Calculated properties

| Compound | Functional | Remark | κ_min (Cahill-Pohl, 300 K) [W/(m K)] | κ_min (Cahill-Pohl, high-T limit) [W/(m K)] | Longitudinal sound velocity v_l [km s⁻¹] | Transverse sound velocity [km s⁻¹] |
|---|---|---|---|---|---|---|
| Zn23Ge12.3Sn5.7O59 glass | r2SCAN+rVV10 | a learned potential made the glass | 0.94 | 1.1 | 5.03 | 2.55 |
| germanium-tellurium-selenium glass (6 at.% Ge, 83 at.% Te and 11 at.% Se) | r2SCAN+rVV10 | a learned potential made the glass; its conductivities tend to be high | 0.23 | 0.23 | 2.18 | 1.17 |
| Ta24.9Bi5.1O70 glass | r2SCAN+rVV10 | a learned potential made the glass | 0.68 | 0.72 | 3.56 | 2.03 |
| amorphous C84H16 at 2.665 g/cm³ | r2SCAN+rVV10 | a learned potential made the glass; the glass is under strong stress | 1.9 | 4.9 | 14.0 | 8.17 |
| amorphous Mg36Al33Si31 oxide | r2SCAN+rVV10 | a learned potential made the glass | 1.3 | 1.6 | 7.09 | 3.89 |
| Hf24.3La15.5O36.7N23.5 glass | r2SCAN+rVV10 | a learned potential made the glass | 0.76 | 0.82 | 4.37 | 2.26 |
| Hf19.1Y8.5Al3.9Ti3.9O64.6 glass | r2SCAN+rVV10 | a learned potential made the glass | 0.98 | 1.1 | 5.24 | 2.72 |
| Ti15.5W6.7Si4.6Nb3.7O69.5 glass | r2SCAN+rVV10 | a learned potential made the glass | 0.92 | 1.0 | 4.92 | 2.69 |
| amorphous Ge45Sb11Se29Te15 | r2SCAN+rVV10 | a learned potential made the glass; its conductivities tend to be high | 0.36 | 0.37 | 2.86 | 1.60 |
| Si:H glass (57 at.% Si and 43 at.% H, 1.769 g/cm3) | r2SCAN+rVV10 | a learned potential made the glass | 0.96 | 1.1 | 5.61 | 3.25 |
| germanium-phosphorus-tellurium glass (39 at.% Ge, 5 at.% P and 56 at.% Te) | r2SCAN+rVV10 | a learned potential made the glass; its conductivities tend to be high | 0.30 | 0.31 | 2.59 | 1.43 |
| Al31.3La6.3Ti2O60.4 glass | r2SCAN+rVV10 | a learned potential made the glass | 1.2 | 1.5 | 6.65 | 3.55 |
| Sn22.8Zn15.8O61.4 glass | r2SCAN+rVV10 | a learned potential made the glass | 0.98 | 1.1 | 5.28 | 2.70 |
| Si29.7Ge3.7O66.7 glass | r2SCAN+rVV10 | a learned potential made the glass | 0.99 | 1.1 | 5.53 | 3.37 |
| BC:H glass (11 at.% B, 56 at.% C and 33 at.% H, 2.242 g/cm3) | r2SCAN+rVV10 | a learned potential made the glass; the glass is under strong stress | 2.0 | 4.3 | 12.1 | 6.85 |
| Zr14Te19.3O66.7 glass | r2SCAN+rVV10 | a learned potential made the glass | 0.69 | 0.73 | 3.73 | 2.16 |